Calculated properties

Calculations on LiTl3Te2Se6 (C2/m) with r2SCAN+rVV10 yield an electron effective mass along a direction 3° from [101̄] of 0.080 m₀, an electron effective mass along a direction 8° from [101] of 0.26 m₀ and an electron effective mass m_e* along the b direction of 0.28 m₀.

With r2SCAN+rVV10, we obtain for FeVSe₂ (P4̄m2, No. 115) (at a temperature of 300 K) a median group speed of heat-carrying modes in the direction of poorest heat conduction of 1.1 km s⁻¹ and a median relaxation time τ of the heat carriers in the most thermally resistive direction of 60 ps.

Calculations on Ba3SrNb2O9 (P-3m1) with SevenNet-l3i5 (machine-learned potential) yield an incompressibility of 90 GPa.

With DFT (r2SCAN), we obtain for Sc₅MgRu₄ (P4/mmm, No. 123) a ρλ product along the least favorable axis of 11.5 ×10⁻¹⁶ Ω m².

With HSE06 with spin–orbit coupling, we obtain for n-type conduction in Sr₅P₄ (Cmce, No. 64) a maximum power factor divided by relaxation time at 300 K of 40 ×10¹⁰ W/(m K² s), a maximum power factor divided by relaxation time at 600 K of 59 ×10¹⁰ W/(m K² s) and a maximum power factor divided by relaxation time at 900 K of 67 ×10¹⁰ W/(m K² s).

Calculations on TiTaTe₄ (P2/m, No. 10) with r2SCAN+rVV10 yield an enthalpy of formation of -0.60 eV per atom.

Calculations on AgMg2InSe4 (Cm) with DFT (r2SCAN) yield a r²SCAN bandgap excluding SOC of 0.62 eV.

With DFT (PBEsol), we obtain for CsKS (F-43m) a lowest Γ-point phonon frequency excluding acoustic modes (imaginary reported as negative) of 90.22 cm^-1, an orientationally averaged electronic relative permittivity ε_r,∞ of 3.423, a polarization-averaged long-wavelength refractive index of 1.850 and a birefringence (n_e − n_o) of 0.000.